First-principles data

| compound | space group | functional | remark | result |
|---|---|---|---|---|
| Pd3Ga7 | Im-3m | DFT (r2SCAN) | - | absorption cross section per unit volume of a small sphere in water from 400 to 700 nm 12 μm²/μm³; absorption cross section per unit volume of a small sphere in water from 700 to 1350 nm 3.8 μm²/μm³ |
| Cr(110) on Si-ended La2SiO5(010) (X1 oxyorthosilicate structure) | - | r2SCAN+rVV10 | the interface didn't stay intact; this method failed a lab check: a work of adhesion's change between two substrates | ideal work of separation (W_sep) 1.42 J m-2; work of adhesion (limited to the metal's work of cohesion) 1.42 J m-2; contact angle (CA) 123 degrees |
| amorphous Se-Ge-As (17 at.% Ge and 7 at.% As, balance Se) | - | r2SCAN with HSE06's shift | a learned potential made the glass; this method failed a lab check: Tauc gap, between like materials | calculated optical gap E_opt from Tauc extrapolation 1.769 eV |
| α-Pt2Si(101)/trigonal HfS2(0001) | - | r2SCAN+rVV10 | - | shortest film–substrate distance 2.47 Å; interfacial dipole -0.0919 eV |